{"compound": "SrMg2Cu2", "space_group": "No. 12", "method": "r2SCAN", "Vzz at the Sr nucleus [×10²¹ V/m²]": -4.87, "strontium electric field gradient (EFG) asymmetry parameter": 0.85, "Sr quadrupolar coupling constant CQ (absolute value) [MHz]": 35.9, "highest-frequency Sr NQR line [MHz]": 5.63, "Vzz at the Mg nucleus [×10²¹ V/m²]": -1.22, "magnesium electric field gradient (EFG) asymmetry parameter": 0.06}
{"compound": "K2Li2TiSe4", "space_group": "No. 121", "method": "r2SCAN+rVV10", "remark": "elastically unstable", "crystal density [g cm⁻³]": 2.62}
{"compound": "Ag4CuCl8", "space_group": "No. 12", "method": "r2SCAN+rVV10", "local magnetic moment on Cu [Bohr magnetons]": -0.50}
{"compound": "Y2HfN3", "space_group": "No. 164", "method": "PBEsol", "min. optical phonon freq. at Γ (imag. as negative) [cm-1]": 109.1}
{"compound": "BiCu3O6", "space_group": "No. 65", "method": "r2SCAN", "maximum local moment m_max [Bohr magnetons]": 0.87, "volume magnetization μ0M [T]": 0.42, "absolute value of the spin polarization at EF [%]": 96, "E(lowest non-FM order) − E(FM) [meV per magnetic atom]": 14}
{"compound": "wurtzite GaN", "space_group": "P63mc", "system": "Cd on Ga's site next to a vacancy of Ga", "method": "r2SCAN", "remark": "Cd_Ga–v_Ga can rearrange into a lower defect", "metastable E(-/2-) - E_VBM [eV]": 1.26}
{"compound": "P63/mmc Ti2AlN(0001) on P42/nmc ZrO2(001)", "method": "r2SCAN+rVV10", "shortest interfacial contact distance [Å]": 2.05, "interface dipole Δ [eV]": 1.02}
{"compound": "Si2AsP", "space_group": "No. 187", "method": "rev-vdW-DF2", "net spin moment [Bohr magnetons per atom]": 0.00}
{"compound": "MgCdSSe(11-20) surface", "space_group": "No. 156", "system": "film thickness 6.3 Å", "method": "PBEsol", "E_vac − E_VBM [eV]": 6.13}
{"compound": "BaCu6Ge2S8", "space_group": "No. 57", "system": "Sb_Ge, 4c position, (x, y, z) = (0.01, 0.25, 0)", "method": "r2SCAN with HSE06 band edges", "E(+/0) - E_VBM [eV]": 1.03, "donor ionization energy (+/0) [eV]": 1.06, "acceptor ionization energy (0/-) [eV]": 1.10, "E_CBM - E(0/-) [eV]": 0.99}
{"compound": "Fe5Si3O12", "space_group": "No. 9", "method": "r2SCAN+U", "shear elastic modulus [GPa]": 67.3, "elastic modulus (E) [GPa]": 178, "negative ratio of transverse to axial strain": 0.32, "crystal density [g cm⁻³]": 4.55, "bulk modulus (K) [GPa]": 163, "universal anisotropy index A^U": 0.06}
{"compound": "Au4Ge2Bi3", "space_group": "P-1", "method": "r2SCAN", "Au 5d orbital occupancy per atom": 9.6, "occupied Au 5d band center relative to the Fermi level [eV]": -4.86, "Ge 4s orbital occupancy per atom": 1.7, "occupied Ge 4s band center relative to the Fermi level [eV]": -8.17, "Ge 4p orbital occupancy per atom": 2.7, "occupied Ge 4p band center relative to the Fermi level [eV]": -3.81}
{"compound": "Ca3As2P", "space_group": "No. 189", "system": "temperature: 300 K", "method": "r2SCAN+rVV10", "lattice contribution to the thermal conductivity along a within one grain of size 100 nm [W/m·K]": 2.7, "κL along b in a single 100 nm grain [W/m·K]": 2.7, "κL along c in a single 100 nm grain [W/m·K]": 3.5}
{"compound": "barium titanate", "space_group": "No. 20", "method": "r2SCAN", "avg. Bader vol. (Ba) [Å^3]": 21.4, "avg. Bader vol. (Ti) [Å^3]": 6.9, "avg. Bader vol. (O) [Å^3]": 12.8}
{"compound": "crystalline ZrAlN2–a-HfSiO4 interface, interfacial oxygen 7 nm⁻²", "method": "r2SCAN with HSE06 band edges", "remark": "a learned potential made the glass; doubtful", "hole barrier height [eV]": 2.614}
{"compound": "AgAlSiS4", "space_group": "No. 82", "method": "MACE-MPA-0 (machine-learned potential)", "Voigt–Reuss–Hill shear modulus [GPa]": 17.73, "Hill Young's modulus EH [GPa]": 46.45, "single-crystal elastic constant C11 [GPa]": 58.87, "single-crystal elastic constant C12 [GPa]": 24.04, "single-crystal elastic constant C13 [GPa]": 35.83, "single-crystal elastic constant C33 [GPa]": 60.24}
{"compound": "C4H22Cl3NdO10", "space_group": "No. 2", "method": "r2SCAN+rVV10", "Nd 5d orbital occupancy per atom": 1.1, "occupied Nd 5d band center relative to the valence band maximum [eV]": -3.39, "H 1s orbital occupancy per atom": 0.5, "occupied H 1s band center relative to the valence band maximum [eV]": -5.82, "C 2p orbital occupancy per atom": 2.6, "occupied C 2p band center relative to the valence band maximum [eV]": -4.83}
{"compound": "CrPd14Ge", "space_group": "No. 123", "method": "r2SCAN + SOC", "spin-only saturation magnetization μ₀M_s [T]": 0.16}
{"compound": "Zr2Mn3Al", "space_group": "P63/mmc", "method": "r2SCAN", "net spin moment [Bohr magnetons per atom]": 0.00}
{"compound": "Na4AgCu3F12", "space_group": "Im-3", "method": "r2SCAN+U", "ΔEf [eV/atom]": -2.17}
{"compound": "Li2NiMn(PO4)2", "space_group": "P21/m", "method": "r2SCAN+U shifted to the HSE06 gap", "refractive index for 589 nm light polarised parallel to the b-axis": 1.70, "n at 589 nm along the indicatrix axis 32° from the crystallographic c axis": 1.71, "refractive index at 589 nm for light polarized at 32° to a": 1.71}
{"compound": "Sr3GeO", "space_group": "Pnma", "system": "interstitial Sr", "method": "a hydrogen-like model (on r2SCAN+rVV10's band mass)", "remark": "a hydrogen-like estimate", "donor ionisation energy EC − ED calculated with DD-RSH-CAM [eV]": 0.00, "deepest defect level from the nearest band edge (DD-RSH-CAM) [eV]": 0.02}
{"compound": "Na5Gd4Si4O16F", "space_group": "I-4", "method": "r2SCAN", "phonon cut-off frequency ν_max [cm-1]": 1031, "maximum longitudinal phonon frequency at the Gamma point [cm-1]": 1025, "arithmetic mean of the phonon frequencies [cm-1]": 380, "Debye temperature ΘD based on the mean phonon frequency ⟨ω⟩ [K]": 729, "widest phononic band gap [cm-1]": 281, "zero-point vibrational energy [meV atom⁻¹]": 70.7}
{"compound": "Ca2Co3O8", "space_group": "No. 2", "system": "temperature: 300 K", "method": "r2SCAN+U", "cubic anharmonic force as a percentage of the harmonic force at classical thermal displacements": 14, "four-phonon percentage of the total scattering rate of heat-carrying phonons": 3, "wave-like tunneling share of κL in percent": 1}